Calculated properties

compound, space group, system, theory, remark, result
Cl2Fe2O4Sr3, I4/mmm, -, r2SCAN+U, -, dNN(Fe–O) 2.01 Å; dNN(Sr–O) 2.62 Å; dNN(Fe–Cl) 2.97 Å
Ni9V2Zn, P4/mmm, -, r²SCAN, -, dNN(V–Ni) 2.41 Å; nearest-neighbour spacing d(Ni–Ni) 2.46 Å; dNN(Ni–Zn) 2.49 Å
AlSbSe5Sr2, Cmc2_1, -, r2SCAN+rVV10, -, rigidity modulus 24.0 GPa; Young's modulus (Y) 61.0 GPa; Poisson's coefficient ν 0.27; ρ_calc 4.94 g/cm³; bulk modulus −V(∂P/∂V) 44.2 GPa; universal elastic anisotropy index 0.46
BMgO3Rb, P2_13, hole-type charge carriers, r2SCAN + spin-orbit coupling, "The holes are so heavy that they may hop rather than move in bands, which the calculation assumes", thermopower S with 1e+18 carriers/cm³ at 900 K 829 uV/K; thermopower S with 1e+19 carriers/cm³ at 900 K 631 uV/K; thermopower S with 1e+20 carriers/cm³ at 900 K 432 uV/K; thermopower S with 1e+21 carriers/cm³ at 900 K 230 uV/K
Mg3Sc4Zr, P4/mmm, -, r²SCAN, -, Re εr at 633 nm wavelength -5.1; absorptive part ε2 of the complex permittivity for 633 nm light 15
Al4Fe3Pd, P2/m, -, r²SCAN, -, dNN(Fe–Al) 2.52 Å; dNN(Pd–Al) 2.57 Å
CuPt3Rh4, C2/m, -, r²SCAN, -, mean Bader effective charge QB of Rh 0.10 e; mean Bader effective charge QB of Pt -0.25 e; mean Bader effective charge QB of Cu 0.33 e
B4MgRu3, Cmcm, -, r²SCAN, -, mean Bader effective charge QB of Mg 1.65 e; mean Bader effective charge QB of Ru -0.30 e; mean Bader effective charge QB of B -0.19 e
Cl6Cs2CuPd, I4/mmm, -, GGA-PBEsol, -, mean atomic volume 24 Å3/atom
BaCu4SrTe4, P2_1/m, H_{i}, the study of a defect in HSE06 (with r2SCAN's lattice and size correction), -, "HSE06 acceptor ionisation energy of the defect, measured from the top of the valence band 0.19 eV; distance of the deepest charge transition level from the closer band edge, calculated with HSE06 0.19 eV; HSE06 defect formation energy of interstitial hydrogen in the +1 charge state (Fermi level at the VBM, H2 gas reservoir) 2.05 eV"
W (110)–ML GaS interface, -, -, r2SCAN+rVV10, -, unrelaxed work of adhesion 1.15 J m⁻²; interfacial separation d_int 2.38 Å; WF of the contact 5.04 eV; vacuum level change (sheet-covered minus bare surface) -0.781 eV
BaCaPd4, F-43m, -, r²SCAN, -, calculated band gap 0.0 eV